Computed values

## tetragonal KNi₂BeAs (potassium nickel beryllium arsenide) (I4/mmm)
r2SCAN+rVV10 results
calculated density: 4.27 g/cm^3
energy relative to competing phases: 67 meV per atom
cohesive energy (E_coh): 3.92 eV/atom
electronic density of states at the Fermi level N(EF): 0.38 per eV per atom

## monoclinic PtSnS₂Se₂ (C2/m), 2D slab, 2 layers
PBE+D3(BJ) results
energy of cleavage: 0.5 J m-2

## YBrCl4 (P21/m)
r2SCAN+rVV10 results
V/N: 25 Å³/atom

## tetragonal LaRh₂P₂ (lanthanum rhodium phosphide) (P4/nmm)
PBEsol with the coupling to phonons results
electronic specific heat coefficient γ: 11.86 mJ/(mol K²)

## monoclinic CsLiHf₂S₅ (cesium lithium hafnium sulfide) (Cm)
r2SCAN+rVV10 results
calculated density: 4.40 g/cm^3
energy relative to competing phases: 16 meV per atom
cohesive energy (E_coh): 5.22 eV/atom

## orthorhombic CsLuF₄ (cesium lutetium fluoride) (Cmcm)
r2SCAN+rVV10 results
min. optical phonon freq.: 44 cm-1
highest phonon frequency at Γ with the non-analytical term correction: 544 cm-1
total hyperbolic bandwidth: 153 cm-1

## cubic Pb₄PdSe₄ (lead palladium selenide) (P4̄3m)
r2SCAN+rVV10 results
calculated density: 8.42 g/cm^3
energy relative to competing phases: 104 meV per atom
cohesive energy (E_coh): 3.59 eV/atom
electronic density of states at the Fermi level N(EF): 0.06 per eV per atom

## zinc-blende CdTe (F-43m), +1% biaxial strain in the (001) plane
HSE06@PBE results
calculated bandgap energy: 1.4 eV
experiment: unstrained CdTe (F-43m): band gap = 1.45 eV (bulk)

## monoclinic Rb₂Cd₂O₃ (rubidium cadmium oxide) (P2₁/c)
r²SCAN results
optical dielectric constant calculated with r2SCAN: 4.25

## UAl2Si2 (Cmmm)
r²SCAN results
formation energy: -0.2 eV/atom

## LuMgAl (P-62m), no spin
r²SCAN results
formation energy: -0.3 eV/atom

## orthorhombic MgRhCu₄ intermetallic (Cmmm), (131) surface
RPBE results
DFT-RPBE energy of side-by-side CH₄ dissociation products: 0.48 eV

## rhombohedral GeP₃ (R3̄m), on the lattice of SnP3
r²SCAN results
density of electronic states g(E) within roughly 0.2 eV on either side of the Fermi level: 0.247 states/eV per atom

## rhombohedral Ru₂Mo₃B₂C₂ (R3m)
r²SCAN results
calculated density: 9.03 g/cm^3
energy relative to competing phases: 153 meV per atom
cohesive energy (E_coh): 6.46 eV/atom
electronic density of states at the Fermi level N(EF): 0.38 per eV per atom

## tetragonal BaPbCu₂O₄ (barium lead copper oxide) (I4mm)
r²SCAN results
formation energy: -1.3 eV/atom

## BiSbSe3 (R3m), sheet, 2 layers
PBE+D3(BJ) results
energy of cleavage: 0.4 J m-2